DFT results

- alpha-bismuth oxide (space group P2$_1$/c, #14), oxygen-site carbon, 4e (0.28, 0.2, 0.21): r²SCAN with HSE06 band edges (remark: further charges may be stable) zero phonon line (electron capture at charge -1) 1.69 eV, relaxation energy (electron capture at charge -1) 0.69 eV, mean phonon energy (electron capture at charge -1) 38 meV, lower bound on the Huang Rhys factor (electron capture at charge -1) 18.0, classical barrier to nonradiative capture (electron capture at charge -1) 0.36 eV, emission peak if radiative (electron capture at charge -1) 1.00 eV
- Cr$_5$B$_3$ (space group I4/mcm, #140): DFT (r2SCAN) shear modulus 216 GPa, Young's modulus 527 GPa
- germanium phosphide (space group R-3m, #166), at T = 300 K: r²SCAN+rVV10 lattice thermal conductivity within one 100 nm grain (a) 24 W/(m K), lattice thermal conductivity within one 100 nm grain (b) 24 W/(m K), lattice thermal conductivity within one 100 nm grain (c) 1.4 W/(m K)
- low quartz (silica), interstitial hydrogen atom adjacent to an oxygen-site vacancy: hybrid DFT (HSE06) binding energy (positive if they attract) (Fermi level at mid-gap) 0.82 eV, binding energy (positive if they attract) (Fermi level at the conduction band's bottom) 0.66 eV, binding energy (positive if they attract) (between neutral defects) 1.21 eV
- ordered CaMg$_{0.5}$Zn$_{1.5}$ (space group P6$_3$/mmc, #194), neutral magnesium-site vacancy, 36-atom host supercell, chemical potentials taken from the elemental phases: hybrid DFT (HSE06) (remark: doubtful: it includes the strain energy of another functional's geometry) formation energy 1.13 eV
- ordered Hf$_{0.5}$Zr$_{0.5}$O$_2$ (space group Pc, #7), zirconium-site yttrium adjacent to zirconium-site aluminum, atomically ordered alloy: DFT (r2SCAN) transition level above valence band (0/-2) 0.58 eV
- ordered Hg$_{0.5}$Zn$_{0.5}$Se$_{0.5}$Te$_{0.5}$ (space group Pmn2$_1$, #31), +0.5% uniaxial deformation along [100]: DFT (r2SCAN) energy relative to the unstrained cell 0.093 meV/atom, uniaxial stress, positive in tension 0.233 GPa
- C$_6$H$_{15}$BrN$_2$O$_4$ (space group P2$_1$, #4): r²SCAN+rVV10 shifted to the HSE06 gap refractive index at long wavelengths 1.58, electronic permittivity 2.49, refractive index at 589 nm 1.59, birefringence at long wavelengths 0.009, birefringence at 589 nm 0.009, Abbe number 57
- La$_4$O$_4$TeS (space group P-3m1, #164), (01-12) face: DFT (r2SCAN) surface ionization energy 3.68 eV
- Ba3Fe2WO9 (space group P63mc): r²SCAN+U nearest neighbours (W–O) 1.90 Å, nearest neighbours (Fe–O) 1.91 Å, nearest neighbours (Ba–O) 2.85 Å
- Ni4PtIn (space group F-43m): DFT (r2SCAN) magnetisation 0.27 T, spin polarisation at Fermi level -48 %
- Y8PtGa2 (space group C2/m): DFT (r2SCAN) interband ε2 (3 eV) 10, interband ε2 (5 eV) 5.6
- glassy Ta$_{0.62}$Ge$_{0.17}$Ti$_{0.13}$Hf$_{0.08}$O$_{2.31}$: DFT (r2SCAN) (remark: a learned potential made the glass) static dielectric constant 15.474
- Co$_5$Al (space group P-62m, #189), at 8 GPa: MEAM (force field) volume 11.2 Å³/atom
- TaNb2N3 (space group P-62c): OFR2 formation energy -1.40 eV/atom
- Ca$_4$Ru$_3$SbO$_{14}$ (space group R-3m, #166): DFT (r2SCAN) formation energy -2.05 eV/atom